Calculated properties

Calculations on K3IBrCl [P21/m] with r2SCAN+rVV10 yield a conventional cell volume (12 atoms) of 439.7 Å³.
Calculations on lithium ytterbium silver phosphide (LiYbAg2P2) [P-3m1] with PBEsol yield a cell volume of 100.4 Å³ and a number of atoms in the cell of 6.
With r2SCAN, we obtain for chromium vanadium sulfide (Cr3VS8) [P6_3/mmc] a volume of the conventional unit cell of 433.0 Å³, a number of formula units Z of 2 and a volume per atom of 18.04 Å³.
With r2SCAN+rVV10, we obtain for cesium copper sulfide (CsCu3S3) [P-62m] a unit cell volume (Z = 1) of 218.0 Å³ and a volume per atom of 31.14 Å³.
Calculations on the Ti-Rh compound TiRh3 [Pm-3m] with r2SCAN yield a unit-cell volume of 55.76 Å³ and a number of formula units Z of 1.
With rVV10, we obtain for C4H3N3 [Pc] a volume of the unit cell (20 atoms) of 207.9 Å³.
With r2SCAN+U, we obtain for CaBiCrO5 [Pbca] a unit cell volume of 933.8 Å³ and a number of atoms in the cell of 64.
Calculations on NaHNb2O6 [R3] with PBEsol yield a volume of the unit cell (hexagonal axes) of 354.8 Å³ and a number of formula units Z of 3.
Calculations on the Ba-Zn-Cd compound BaZnCd6 [P4/mmm] with HSE06 yield a unit cell volume (Z = 1) of 211.1 Å³ and a volume per atom of 26.39 Å³.
With r2SCAN, we obtain for lithium barium sulfide (Li2BaS2) [I4/mmm] a conventional cell volume (10 atoms) of 202.8 Å³ and a volume per atom of 20.28 Å³.
With LDA, we obtain for Sr4PbTe5 [I4/m] a cell volume V of 688.5 Å³, a number of formula units Z of 2 and a volume per atom of 34.43 Å³.
Calculations on Ca2Pb4Te2Se3S [Pmmm] with PBEsol yield a unit cell volume of 348.1 Å³ and a number of atoms in the cell of 12.
With PBEsol, we obtain for the Ti-Zn-Ga compound Ti2ZnGa5 [Cmmm] a unit cell volume of 242.6 Å³ and a number of atoms in the cell of 16.
With PBEsol, we obtain for ordered SnS0.2Se0.6Te0.2 [R3m] a unit cell volume (hexagonal axes, 30 atoms) of 798.7 Å³.
Calculations on Sr4Mg2B3C9O15N9 [R3] with HSE06 yield a unit cell volume (hexagonal axes) of 1354 Å³ and a number of formula units Z of 3.
With PBE, we obtain for Bi2CS [Cm] a unit-cell volume (8 atoms) of 175.1 Å³.
With rev-vdW-DF2, we obtain for InB3N4 [Pm] a unit cell volume of 70.23 Å³ and a number of formula units Z of 1.
Calculations on Ti3Si5C8 [P3m1] with PBEsol yield a cell volume (16 atoms) of 180.3 Å³ and a volume per atom of 11.27 Å³.
Calculations on orthorhombic OsB2 [Pmmn] with r2SCAN yield a unit-cell volume (Z = 2) of 54.90 Å³.
With r2SCAN, we obtain for LaYAg2 [P4/mmm] a unit cell volume (4 atoms) of 102.6 Å³.
With r2SCAN, we obtain for Mg2ZrIn3 [P4/mmm] a unit cell volume of 133.6 Å³ and a number of formula units Z of 1.
With MACE-MPA-0+D3(BJ) (machine-learned potential), we obtain for magnesium tin oxide (MgSn5O6) [Pm] a volume of the conventional unit cell of 215.5 Å³, a number of formula units Z of 1 and a volume per atom of 17.96 Å³.
Calculations on scandium zirconium phosphide (ScZr2P) [Cmcm] with PBEsol yield a unit-cell volume (16 atoms) of 309.5 Å³.
With r2SCAN, we obtain for Heusler Ru2TiSi a unit cell volume of 212.6 Å³, a number of atoms in the cell of 16 and a volume per atom of 13.29 Å³.
Calculations on GeTe3 [P4/mmm] with SevenNet-0 (machine-learned potential) yield a conventional cell volume of 120.1 Å³ and a number of formula units Z of 1.
Calculations on diplatinum silicide [P6_3/mmc] with PBEsol yield a cell volume of 87.53 Å³ and a number of atoms in the cell of 6.
Calculations on zinc(II) oxide [P3m1] with r2SCAN yield a unit cell volume (12 atoms) of 141.6 Å³.
Calculations on calcium manganese antimonide (Ca2MnSb2) [P4_2/mcm] with r2SCAN yield a volume of the unit cell (10 atoms) of 286.4 Å³ and a volume per atom of 28.64 Å³.
Calculations on L11 PtAg with PBEsol yield a unit cell volume (hexagonal axes, 6 atoms) of 93.60 Å³ and a volume per atom of 15.60 Å³.
Calculations on CdHfSb2 [P3m1] with MACE-MPA-0 (machine-learned potential) yield a conventional cell volume of 124.0 Å³, a number of formula units Z of 1 and a volume per atom of 30.99 Å³.
With rigid-ion Morse (force field), we obtain for lithium aluminum tin oxide (LiAlSn2O6) [Pmm2] a unit cell volume of 119.5 Å³ and a number of atoms in the cell of 10.
Calculations on the Mn-Fe-Co compound MnFe2Co2 [C2/m] with PBEsol yield a unit cell volume of 110.0 Å³ and a number of formula units Z of 2.